{"formula": "I41/a BaWO4(001) on Ibam SiS2(010)", "xc": "r²SCAN+rVV10", "work of interfacial separation [J m-2]": 0.34, "d_min (film–substrate) [angstrom]": 3.11, "interface dipole Δ [eV]": 0.19}
{"formula": "Cs2Se4TlV", "sg": "I-42m", "case": "-0.75% [110] uniaxial strain", "xc": "MACE-MPA-0+D3(BJ) (machine-learned potential)", "lowest zone-centre optic mode frequency (negative when imaginary) [1/cm]": 26.18}
{"formula": "Al2MnSn", "sg": "P1", "xc": "r2SCAN meta-GGA", "average volume per atom [A^3/atom]": 19.6}
{"formula": "P4SY5", "sg": "I4/m", "xc": "r2SCAN meta-GGA", "V_zz(P) [×10²¹ V/m²]": -0.48, "asymmetry parameter of the electric field gradient at P": 0.32, "V_zz(S) [×10²¹ V/m²]": -0.21, "asymmetry parameter of the electric field gradient at S": 0.00, "modulus of the sulfur nuclear quadrupole coupling e²Qq/h [MHz]": 0.351, "highest nuclear quadrupole resonance frequency of sulfur [MHz]": 0.176}
{"formula": "isokite (CaFMgO4P)", "case": "sheared by +1.12% between the [100] and [010] axes", "xc": "GGA-PBEsol", "lowest zone-centre optic mode frequency (negative when imaginary) [1/cm]": 47.96, "mean high-frequency relative permittivity": 2.787, "static refractive index n(0) averaged over directions": 1.669, "observed": "unstrained CaFMgO4P (isokite, C2/c): refractive index 1.594 (at 589 nm, monoclinic)"}
{"formula": "amorphous (Al2O3)0.333(SiO2)0.52(MgO)0.147", "xc": "r²SCAN+rVV10", "remark": "a learned potential made the glass; this method failed its lab check; its conductivities tend to be low", "κ_AF at 100 K [W/(m K)]": 0.502, "κ_AF at 150 K [W/(m K)]": 0.749, "κ_AF at 200 K [W/(m K)]": 0.929, "κ_AF at 250 K [W/(m K)]": 1.06, "κ_AF at 400 K [W/(m K)]": 1.28, "κ_AF at 500 K [W/(m K)]": 1.36}
{"formula": "Mg2CuZn2", "sg": "Cmc21", "xc": "r2SCAN meta-GGA", "imaginary part of the interband dielectric function at 3 eV": 8.9, "imaginary part of the interband dielectric function at 5 eV": 2.6}
{"formula": "amorphous (ZnO)0.773(In2O3)0.136(WO3)0.091", "xc": "r2SCAN meta-GGA", "remark": "a learned potential made the glass", "static dielectric constant ε_0": 14.219}
{"formula": "Cu2MnTiO6", "sg": "P2/m", "xc": "r²SCAN+U", "remark": "the magnetic order is undecided", "net magnetization [Bohr magnetons per atom]": 0.00}
{"formula": "MgO3Ru", "sg": "P6_322", "xc": "MACE-MPA-0 (machine-learned potential)", "bulk modulus B [GPa]": 127}
{"formula": "ordered HfI1.5Br1.5", "sg": "P-62m", "xc": "r²SCAN+rVV10", "electron effective mass for density of states calculations [m_0]": 2.8, "effective density of states in the conduction band at room temperature [per cm³]": 1.2e+20, "energy separation to the next conduction band [eV]": 0.26, "valence-band hole effective mass [m_0]": 0.27, "DOS effective mass m*_DOS (holes) [m_0]": 3.3, "300 K effective density of valence-band states N_V [per cm³]": 1.5e+20}
{"formula": "AgBaCu", "sg": "I-4m2", "xc": "r2SCAN meta-GGA", "Cu–Cu nearest-neighbor distance [angstrom]": 2.43, "nearest-neighbour bond length d(Cu–Ag) [angstrom]": 2.65, "nearest-neighbour bond length d(Ba–Cu) [angstrom]": 3.42, "nearest-neighbour bond length d(Ba–Ag) [angstrom]": 3.45}
{"formula": "Li7NpO6", "sg": "R3", "xc": "r²SCAN+U", "average volume per atom [A^3/atom]": 10.1}
{"formula": "beta-B4O7Sn", "xc": "r2SCAN meta-GGA", "energy separation between the two highest valence bands [eV]": 0.16}
{"formula": "CoF9Ga2", "sg": "C2/m", "xc": "r²SCAN+U", "remark": "without LO-TO splitting", "highest phonon wavenumber at q = 0 (without LO–TO splitting) [1/cm]": 703}
{"formula": "SrZr0.5Hf0.5O3", "sg": "Pnma", "case": "random alloy", "xc": "HSE06 hybrid DFT", "theoretical electronic band gap E_g with SOC included [eV]": 5.62, "theoretical minimum direct band gap [eV]": 5.65}
{"formula": "As3InNi4Sr2", "sg": "P-4m2", "xc": "r2SCAN meta-GGA", "Ni 3d PDOS per atom integrated over occupied states": 9.0, "normalized first moment of the occupied Ni 3d projected density of states about E_F [eV]": -1.75, "In 5s PDOS per atom integrated over occupied states": 1.4, "normalized first moment of the occupied In 5s projected density of states about E_F [eV]": -5.93, "In 5p PDOS per atom integrated over occupied states": 2.3, "As 4s PDOS per atom integrated over occupied states": 1.7}
{"formula": "CrSe3TlZn", "sg": "P2_1/m", "xc": "r2SCAN meta-GGA", "occupied Cr 3d band centre relative to the VBM [eV]": -2.28, "Se 4p PDOS per atom integrated over occupied states": 4.8, "occupied Se 4p band centre relative to the VBM [eV]": -2.86}
{"formula": "Re2Sn2S7Se", "sg": "P3m1", "xc": "PBEsol+SOC", "net magnetization [Bohr magnetons per atom]": 0.14}
{"formula": "AsGeLa4Te2", "sg": "P2/m", "xc": "r²SCAN+rVV10", "formation energy per atom [eV per atom]": -1.72}
{"formula": "CoOsZr2", "sg": "R-3m", "case": "biaxially strained by -3% in the (110) plane", "xc": "r2SCAN meta-GGA", "remark": "not the ground state", "average volume per atom [A^3/atom]": 16.6}
{"formula": "IrScSi", "sg": "Pnma", "xc": "HSE06 + SOC", "intrinsic S_cc(300 K) [uV/K]": 52, "intrinsic S_cc(600 K) [uV/K]": 73, "intrinsic S_cc(900 K) [uV/K]": 79}
{"formula": "Al3Hf2Zr2", "sg": "P6/mmm", "xc": "r2SCAN meta-GGA", "calculated density [g/cc]": 7.61, "formation energy with respect to competing phases [meV atom⁻¹]": -11, "atomisation energy per atom [eV per atom]": 5.47, "D(E_F) [per eV per atom]": 0.37}
{"formula": "LuS3Sb", "sg": "P2_1/m", "xc": "r²SCAN+D4", "shear modulus [GPa]": 18, "Young's modulus [GPa]": 46}
{"formula": "Cu (100) deposited on CaGa4O7 (110)", "xc": "r²SCAN+rVV10", "d_min (film–substrate) [angstrom]": 1.93, "interface dipole Δ [eV]": -0.09}
{"formula": "MoNbRu", "sg": "P4/nmm", "xc": "r2SCAN meta-GGA", "Drude plasma energy ħΩ_p [eV]": 4.59, "v_F,rms [×10⁵ m/s]": 4.45, "resistivity–mean free path product (ρλ) [×10⁻¹⁶ Ω m²]": 11.3, "lowest plasma frequency ω_p [eV]": 4.21, "largest intraband plasma frequency [eV]": 4.76, "ρλ product along the best axis [×10⁻¹⁶ Ω m²]": 10.2}
{"formula": "In2O7Si2", "sg": "Fd-3m", "xc": "HSE06 hybrid DFT", "theoretical minimum direct band gap [eV]": 4.22}
{"formula": "GeSb2Se4", "sg": "R-3m", "xc": "HSE06 + SOC", "intrinsic Seebeck coefficient at room temperature [uV/K]": -48}
{"formula": "SnTe2", "sg": "R-3m", "xc": "r²SCAN+rVV10", "ε′(633 nm)": -0.01, "Im(ε) at 633 nm": 13}
{"formula": "CsKNa2S2", "sg": "P4mm", "xc": "MGGAC", "hole effective mass m_h* harmonically averaged over directions [m_0]": 1.605}
{"formula": "Ga5In", "sg": "Cmmm", "xc": "r2SCAN meta-GGA", "small-sphere absorption in water over the 400–700 nm range [μm²/μm³]": 2.4, "small-sphere absorption in water over the 700–1350 nm range [μm²/μm³]": 0.80}
{"formula": "amorphous (HfO2)0.864(Al2O3)0.108(Nb2O5)0.028", "xc": "r²SCAN+rVV10", "remark": "a learned potential made the glass", "average Born effective charge of Al [e]": 3.03, "average Born effective charge of Hf [e]": 4.97, "average Born effective charge of Nb [e]": 5.53, "average Born effective charge of O [e]": -2.40}